Simulation summary

Formula, Symmetry, System, Functional, Remark, Result
Rb3Hg2ZnF9, P-3m1, -, r2SCAN meta-GGA, -, hole effective mass mh* in the (001) plane 1.0 m0; mh* (∥ c) 1.0 m0
NaGaAs, C2/m, -, BEEF-vdW, without LO-TO splitting, highest Γ-point phonon frequency 242 cm^-1
Rb2MgHF3(100) surface, Immm, 6.1 Å thick film, MS0, doubtful: it includes the strain energy of another functional's geometry, surface energy σ 0.39 J m-2
ScNi2Pt2Au, Imm2, -, PBEsol+DMFT, -, largest lasting magnetic moment of any d shell in the paramagnetic regime 0.230 Bohr magnetons; largest instantaneous d-shell magnetic moment 1.033 Bohr magnetons; quasiparticle mass renormalisation 1.575
iridarsenite (IrAs2), P21/c, -, r2SCAN meta-GGA, without LO-TO splitting, highest Γ-point phonon frequency 318 cm^-1
LuCrO4, I4122, -, r2SCAN+U and HSE06, -, "maximum TSM electromechanical coupling k² 0.1 %; largest thin-film piezoelectric coefficient e31,f 0.13 C/m²; max. energy harvesting FoM 0.2 GPa"
Ba2BiGaO6, R-3m, -, r2SCAN+SOC, -, VB spin splitting 0.00 meV; linear-in-k valence-band spin-splitting parameter 0.00 eV Å; conduction-band spin splitting 0.00 meV; conduction band spin splitting parameter αc 0.00 eV Å
Ba2GaHP4O14, P-1, electrons, HSE06+SOC, -, (PF/τ)_max (300 K) 2.9 ×10¹⁰ W/(m K² s); (PF/τ)_max (600 K) 7.8 ×10¹⁰ W/(m K² s); (PF/τ)_max (900 K) 13 ×10¹⁰ W/(m K² s)
Ba7Ca2Mn3Cr2O20, C2/m, "(001) surface, ending in O over half a plane of Ba and Cr, from the bulk band edges", r2SCAN+U, -, surface electron affinity 3.31 eV
BiMgIO6, P312, -, r2SCAN shifted to the HSE06 gap, -, "direct absorption onset at α = 1 μm⁻¹ 3.11 eV; calculated absorption threshold measured from the band-gap energy 0.08 eV; direct absorption onset at α = 10 μm⁻¹ 3.73 eV; linear absorption coefficient (direct transitions, 589 nm) 0.00 per μm; ideal PCE at 0.5 μm absorber thickness (direct transitions only) 3.2 %"
Sr3GaP3, Cmce, -, r2SCAN+SOC, "The undoped crystal's own electrons and holes change the coefficient by 10 μV/K or more up to 10¹⁸ per cm³ at 900 K, and the second set's often at heavier doping and lower temperature too. Those values hang on the gap, and on giving electrons and holes the same relaxation time. r2SCAN usually makes a gap too narrow. HSE06 gives these bands a gap of 1.37 eV", thermopower of the undoped material at 600 K assuming DOS-proportional scattering -647 uV/K; thermopower of the undoped material at 900 K assuming DOS-proportional scattering -501 uV/K
TaNbN, P4/nmm, -, r2SCAN meta-GGA, -, incompressibility 269 GPa